r²SCAN gives half-Heusler YAuSn (100) (outermost layer half a plane of Au, subsurface YSn) a workfunction of 3.70 eV. SG4 gives the (10-10) surface plane of Pt2Si3 (platinum silicide) (P6_3/mmc) (d_slab = 10.1 Å) a workfunction of 4.83 eV. r²SCAN predicts that Sc8CN3 (01-12) (R-3m) (outermost layer Sc4CN, subsurface Sc4N2) has a workfunction of 2.73 eV. r²SCAN predicts that the (112) surface plane of Hf4NiGe4 (hafnium nickel germanide) (C2/m) (nonmagnetic calculation) has a workfunction of 4.31 eV. r²SCAN gives the (110) surface plane of HfWTc2 intermetallic (Fm-3m) a workfunction of 4.55 eV. MS-PBEl predicts that the (110) surface plane of MoCr intermetallic (Pm-3m) (d_slab = 12.7 Å) has a workfunction of 4.54 eV. r2SCAN+rVV10 gives the (0001) surface plane of ZnGaAl2 intermetallic (R-3m) a workfunction of 4.22 eV. r²SCAN gives the (11-20) surface plane of Cu3MgFe2O8 (copper magnesium iron oxide) (R-3m) (outermost layer half a plane of Cu2O4, subsurface CuMgFe2O4) a workfunction of 5.91 eV.